crystal	space group	method	remark	result
LiFe5F12	Cmmm, orthorhombic	PBE+U	another spin order may be lower	total spin moment 5.00 μB per formula unit
Mn4RuGa5	P4/m, tetragonal	r2SCAN	-	magnetic moment 0.00 μB/formula unit
AuIn17Se27	P1, triclinic	r2SCAN+rVV10	-	magnetic moment 0.00 μB per formula unit
Mn2Co2SiGe	Pmc21, orthorhombic	PBE	-	net moment per formula unit 7.24 μB
VReSi4	F222, orthorhombic	r2SCAN	-	total magnetic moment 0.00 μB per formula unit
IrCoIn2	P4/mmm, tetragonal	TASK	another spin order may be lower	net magnetic moment 0.92 μB per formula unit
t-Na3PS4	-	r2SCAN+rVV10	-	total spin moment 0.00 μB per formula unit
Ag8Mg16Ga7SnPS31	Cm, monoclinic	r2SCANh	-	net moment 0.00 μB/formula unit
Bi4Ga2S9	P-3c1	HSE06+D3	-	total spin moment 0.00 μB per formula unit
Rh2Pt9Au	P4/mmm	r2SCAN	-	net magnetic moment 6.59 μB/formula unit
CdNi5	Cmmm	rVV10	another spin order may be lower	total spin moment 2.14 μB/formula unit
Gd3AlO6	Cmc21, orthorhombic	r2SCAN	the magnetic order is undecided	total spin moment 0.00 μB/formula unit
PdNi	Pm-3m	LDA	-	magnetic moment 0.00 μB/formula unit
CuBe2BS4	Pmn21	HSE06	-	total spin moment 0.00 μB/formula unit
Co3Fe	Pm-3m, cubic	PBEsol	-	total spin moment 7.41 μB per formula unit
La2MgO4	C2/m, monoclinic	r2SCAN	-	total magnetic moment per formula unit 0.00 μB